We ran DFT-r2SCAN on LuYAl2O6 (Pmc21) and found that its magnetic moment is 0.0 μB/atom. When AlP (zincblende, F-43m) is measured, the band gap is 2.42 eV (300 K, indirect). When wurtzite aluminum phosphide is calculated with DFT-HSE06, the calculated band gap is 2.7 eV. When BaRhH2 (P4/mmm, tetragonal) is calculated with r2SCAN+rVV10, the formation energy is -0.5 eV/atom. We ran DFT-r2SCAN on Sr2HfReO6 (P-62c, hexagonal) and found that its volume is 13 Å³/atom. We ran MACE-MPA-0 (machine-learned potential) on CoNiSi4 (P4/mmm, tetragonal) and found that its volume is 13 Å³/atom. When HfOS (P213) is calculated with DFT-PBE, the density is 8.07 g/cm³, the energy above competing phases is 6 meV/atom and the cohesive energy is 6.71 eV/atom. We ran DFT-PBEsol on distorted rutile molybdenum dioxide (wavelength: 633, thickness: 200) and found that its least plasma energy over polarisations is 2.00 eV, its ratio of the second-greatest to the greatest of the three principal plasma energies is 0.98, its reflectance at 633 nm is 39 %, its plasmonic quality −ε1/ε2 at 633 nm is 0.07, its lightness L* is 56 and its redness a* is 17. Experiment gives CuZn (Pm-3m) at ambient pressure a band gap of 0 eV (metallic, no gap). When beta′-CuZn (external pressure of 12 GPa) is calculated with PBE+D3, the calculated band gap is 0.0 eV. We ran DFT-r2SCAN on Sr4Ga3Al3O12Te (P-43n) and found that its formation energy is -2.8 eV/atom. When LaPTe (Cmmm, orthorhombic) is calculated with DFT-HSE06, the density is 5.91 g/cm³ and the energy above competing phases is 40 meV/atom. When FeSi-type ruthenium monosilicide (P2_13, cubic) is calculated with DFT-PBEsol (remark: without LO-TO splitting), the highest zone-center phonon is 446 cm-1. We ran PET-OMat-S (machine-learned potential) on beta-LiAl (Fd-3m) (+2% biaxial strain in the (001) plane, other dimensions held) and found that its energy relative to the unstrained cell is 4.124 meV/atom and its mean in-plane stress, positive in tension is 1.993 GPa. We ran DFT-HSE06 on strontium diazenide (I4/mmm, tetragonal) and found that its volume is 16 Å³/atom. When DyBiOS2 (P4/nmm, tetragonal) is calculated with a symmetry test for polarity (on r2SCAN's structure), the ideal switching field is 0.0 MV/cm. When Ca2CrCl6 (P-1, triclinic) is calculated with r2SCAN+rVV10, the largest atomic moment is 3.43 μB, the magnetisation is 0.00 T and the lead of parallel spins over the best other order is -2 meV per magnetic atom. When Ti2TlC MAX phase is calculated with DFT-r2SCAN, the phonon-limited resistivity at 300 K along the best direction is 8.95 μΩ cm, the ratio of the highest to the lowest resistivity by direction is 5.23, the phonon-limited resistivity at 77 K by Ziman's formula in r2SCAN is 1.22 μΩ cm, the rise of the phonon-limited resistivity with temperature at 300 K in r2SCAN is 0.422 % per K, the Drude lifetime of the electrons at 300 K in r2SCAN is 31.2 fs and the plasma energy in r2SCAN is 3.58 eV.